Calculated properties

r2SCAN meta-GGA run on tetragonal lead fluoride PbF3 [#132] finished: magnetic moment = 0.00 μB/formula unit
DFT (PBEsol) run on orthorhombic Co2Ge4MnRuSc2 [#21] (remark: not the ground state) finished: magnetic moment = 2.03 μB/formula unit
r2SCAN meta-GGA run on AgSnF6 [P-1] finished: magnetic moment = 0.00 μB/formula unit
mTASK run on monoclinic cadmium copper vanadium oxide CdCuVO4 [#8] (remark: another spin order may be lower) finished: magnetic moment = 1.41 μB/formula unit
PBE+U run on orthorhombic cobalt rhodium oxide CoRhO3 [#63] finished: magnetic moment = 0.00 μB/formula unit
DFT (PBE) run on alpha-ferrous sulfate (remark: other calculations of this phase find no net moment) finished: magnetic moment = 4.00 μB/formula unit
r2SCAN+rVV10 run on MgNiSb [R-3m] finished: magnetic moment = 0.00 μB/formula unit
BEEF-vdW run on KAc2OsSe6 [Fm-3m] (remark: doubtful: the run may have ended in a false, metastable or unconverged electronic or spin state) finished: magnetic moment = 0.00 μB/formula unit